Computed values

| Crystal | Symmetry | Theory | Result |
|---|---|---|---|
| Co3AsP | Pnma | r²SCAN+rVV10 | unit-cell volume (Z = 4) 257.2 Å³ |
| MgZn5O6 | P3m1 | SevenNet-0 (machine-learned potential) | unit-cell volume 148.5 Å³; number of formula units Z 1 |
| Cu2GaAlTe4 | I-4 | r2SCAN | unit-cell volume (16 atoms) 437.9 Å³ |
| monoclinic iron(III) arsenate | P21/c | r2SCAN | unit-cell volume 301.0 Å³; number of formula units Z 4 |